## Y2CrTe4 in P2/m
PBE results
unit cell volume (Z = 1): 216.4 Å³
volume per atom: 30.92 Å³

## BaCaSe6 in Amm2, no. 38
PBEsol+D3(BJ) results
unit cell volume: 437.9 Å³
number of formula units Z: 2

## NaMgP in P4/nmm, no. 129
PET-OMat-S (machine-learned potential) results
unit cell volume (Z = 2): 129.5 Å³

## beta-Hg(IO3)2
r2SCAN results
unit cell volume (Z = 2): 290.3 Å³